{"formula": "Rb3Bi3NpS8", "sg": "R-3m", "xc": "HSE06", "calculated band gap [eV]": 2.26}
{"formula": "ZrCo2Ge", "sg": "Immm", "xc": "HISS", "calculated band gap [eV]": 0.00}
{"formula": "Be3WN4", "sg": "Pmn21", "xc": "HSE06", "calculated band gap [eV]": 4.16}
{"formula": "Ag3Cu", "sg": "P4/mmm, #123", "xc": "HSE06", "calculated band gap [eV]": 0.00}